Fe₃Si (No. 221)
functional: r²SCAN + spin-orbit coupling
spin magnetization: 1.90 T
experimental value: Fe3Si (Fm-3m): saturation magnetisation 1.24 T

MnFeCo₂ (No. 123)
functional: r²SCAN + spin-orbit coupling
spin magnetization: 2.30 T

VCrMn₂ (No. 123)
functional: r²SCAN + spin-orbit coupling
spin magnetization: 0.20 T

Ni8RuRh2 (C2/m)
functional: r²SCAN + spin-orbit coupling
spin magnetization: 0.86 T

Ni14CuZn (Amm2)
functional: r²SCAN + spin-orbit coupling
spin magnetization: 0.64 T

Mn₃Ni₄Zn (No. 166)
functional: r²SCAN + spin-orbit coupling
spin magnetization: 1.76 T

Co₂PdPtSi₂ (No. 99)
functional: r²SCAN + spin-orbit coupling
spin magnetization: 0.07 T

MgNi₉Sb₂ (No. 123)
functional: r²SCAN + spin-orbit coupling
spin magnetization: 0.07 T

TiNi₉Ga₂ (No. 123)
functional: r²SCAN + spin-orbit coupling
spin magnetization: 0.14 T

MoNi₁₄Al (No. 123)
functional: r²SCAN + spin-orbit coupling
spin magnetization: 0.41 T

hexagonal Laves phase MgCo₂
functional: r²SCAN + spin-orbit coupling
spin magnetization: 0.95 T